* monoclinic SrBi2O4(100) with a cubic TiRu(110) overlayer: r2SCAN+rVV10 (remark: this method failed a lab check: work of separation) ideal work of separation (W_sep) 1.66 J/m^2
* P42/mnm GeO2(110) on P42/ncm AuBr(001), fit 2: r2SCAN+rVV10 ideal work of separation (W_sep) 0.242 J/m^2, shortest interatomic distance across the interface 3.22 Å, interfacial dipole 0.229 eV
* Fd-3m LaMg2(100) on Fm-3m NaF(100): r2SCAN+rVV10 (remark: this method failed a lab check: work of separation) ideal work of separation (W_sep) 0.51 J/m^2
* hexagonal Y5Ge3(10-10) with a bcc Na(100) overlayer: r2SCAN+rVV10 ideal work of separation (W_sep) 0.937 J/m^2, shortest interatomic distance across the interface 2.97 Å, work function of Na minus that of Y5Ge3 -0.342 eV
* orthorhombic BaPdS2(110) with a tetragonal TiAl(101) overlayer: r2SCAN+rVV10 (remark: this method failed a lab check: work of separation) ideal work of separation (W_sep) 2.54 J/m^2
* monoclinic BaBiO3(111) with a monoclinic CoGe(100) overlayer: r2SCAN+rVV10 (remark: this method failed a lab check: work of separation) ideal work of separation (W_sep) 2.11 J/m^2
* F-43m SiGe(110) on I4/m Ga2Te5(101): r2SCAN+rVV10 ideal work of separation (W_sep) 1.21 J/m^2, shortest interatomic distance across the interface 2.45 Å, interfacial dipole 0.479 eV
* Fd-3m Si(100) on Cmce Bi2TeO6(010): r2SCAN+rVV10 ideal work of separation (W_sep) 3.67 J/m^2, shortest interatomic distance across the interface 1.64 Å, interfacial dipole -1.41 eV
* tetragonal KInTe2(110) with a fcc Pt(111) overlayer: r2SCAN+rVV10 (remark: this method failed a lab check: work of separation) ideal work of separation (W_sep) 0.722 J/m^2
* W(110) coating on MoSi2(110) (molybdenum disilicide structure): r2SCAN+rVV10 separation work 5.08 J/m^2, work of adhesion (lesser of the work of separation and twice the metal surface energy) 5.08 J/m^2, Young's contact angle 73 °, interface spacing 2.25 Å
* R3m KNO3(11-20) on P63/mmc MoS2(0001): r2SCAN+rVV10 ideal work of separation (W_sep) 0.22 J/m^2, shortest interatomic distance across the interface 3.06 Å, interfacial dipole -0.04 eV
* rhombohedral Ti5Al2C3(0001) with a delafossite PtCoO2(0001) overlayer: r2SCAN+rVV10 ideal work of separation (W_sep) 7.50 J/m^2, shortest interatomic distance across the interface 2.37 Å, work function of PtCoO2 minus that of Ti5Al2C3 0.859 eV
* orthorhombic NiGe(101) with an orthorhombic ScGe(111) overlayer, coincidence cell 2: r2SCAN+rVV10 ideal work of separation (W_sep) 2.44 J/m^2, shortest interatomic distance across the interface 2.27 Å, work function of ScGe minus that of NiGe -0.530 eV
* cubic Rb2Te(110) with a rhombohedral IrF3(10-14) overlayer: r2SCAN+rVV10 ideal work of separation (W_sep) 1.63 J/m^2, shortest interatomic distance across the interface 2.46 Å, interfacial dipole 3.01 eV
* Au(001) coating on Sr-terminated SrHfO3(010) (orthorhombic perovskite structure): r2SCAN+rVV10 (remark: this method failed a lab check: a work of adhesion's change between two substrates) separation work 0.850 J/m^2, work of adhesion (lesser of the work of separation and twice the metal surface energy) 0.849 J/m^2, Young's contact angle 113 °
* kesterite Cu2ZnSnS4(001) with a TiO2(112) (I41/amd) overlayer, coincidence cell 3: r2SCAN+rVV10 ideal work of separation (W_sep) 0.497 J/m^2, shortest interatomic distance across the interface 1.99 Å